## Cd$_3$HgSe$_4$ [P-43m, #215]
LDA results
conventional cell volume: 220.3 Å³
number of formula units Z: 1

## AlSb [Pm-3n]
r2SCAN+rVV10 results
cell volume V: 436.6 Å³
number of formula units Z: 6

## NH4Br [P-43m]
rev-vdW-DF2 results
conventional cell volume: 64.26 Å³
number of formula units Z: 1

## HgP$_2$ [C2/m, #12]
r2SCAN results
volume of the unit cell (6 atoms): 140.5 Å³

## Th$_2$N$_2$Te [I4/mmm, #139]
rev-vdW-DF2 results
cell volume (10 atoms): 217.9 Å³
volume per atom: 21.79 Å³

## OsF6 [R-3]
vdW-DF2 results
cell volume V (hexagonal axes, 21 atoms): 271.3 Å³

## NaLi$_2$Y$_3$S$_6$ [C2/m, #12]
PBEsol results
volume of the conventional unit cell (24 atoms): 492.2 Å³
volume per atom: 20.51 Å³

## Ca$_3$Ag$_2$In [P4/mmm, #123]
rMS-RPBEl results
unit cell volume (Z = 1): 164.7 Å³

## Cr5Ge3 [I4/mcm]
r2SCAN results
unit cell volume: 470.7 Å³
number of formula units Z: 4

## Hg$_4$SSe$_2$Te [Amm2, #38]
PET-OMAD-S (machine-learned potential) results
conventional cell volume: 469.7 Å³
number of formula units Z: 2
volume per atom: 29.35 Å³

## Pd$_2$CuIn [P4/mmm, #123]
r2SCAN+rVV10 results
unit cell volume: 60.12 Å³
number of formula units Z: 1

## InGa$_2$N$_3$ [P3m1, #156]
GFN1-xTB (tight binding) results
unit cell volume: 85.40 Å³
number of formula units Z: 1
volume per atom: 14.23 Å³

## NaPbF$_3$ [Cmcm, #63]
r2SCAN results
unit-cell volume (20 atoms): 299.0 Å³

## NiCu$_2$ [Fm-3m, #225]
optB86b-vdW results
unit cell volume: 161.2 Å³
number of formula units Z: 4
volume per atom: 13.43 Å³

## MgCdAlGa$_3$Se$_8$ [R3m, #160]
PBEsol results
unit cell volume (hexagonal axes): 959.9 Å³
number of formula units Z: 3

## Ag3Br2Cl2 [P-1]
MACE-MPA-0 (machine-learned potential) results
unit cell volume (Z = 1): 188.9 Å³
volume per atom: 26.98 Å³

## HT-TiPtGe [Pnma, #62]
LDA results
unit-cell volume (12 atoms): 179.0 Å³

## MoNbCN [Pmm2, #25]
PET-MAD-S 1.6 (machine-learned potential) results
volume of the unit cell: 86.13 Å³
number of atoms in the cell: 8
volume per atom: 10.77 Å³

## TaSi$_5$CGe$_5$ [P3m1, #156]
PET-OMAD-S (machine-learned potential) results
conventional cell volume (12 atoms): 232.3 Å³

## Ti$_2$CuAl$_9$ [P-3m1, #164]
r2SCAN-L results
unit cell volume (12 atoms): 182.4 Å³

## HfVPd2Si4 [P4/mmm, #123]
LDA results
unit cell volume (8 atoms): 110.8 Å³
volume per atom: 13.85 Å³

## Ga$_4$P$_2$AsSb [R3m, #160]
MACE-MPA-0 (machine-learned potential) results
conventional cell volume (hexagonal axes): 566.3 Å³
number of atoms in the cell: 24

## Hg$_2$ClI [I4mm, #107]
r2SCAN+D3(BJ) results
volume of the conventional unit cell: 256.0 Å³
number of formula units Z: 2

## Pb$_2$CdS$_2$Se [P3m1, #156]
r2SCAN results
volume of the unit cell (6 atoms): 151.9 Å³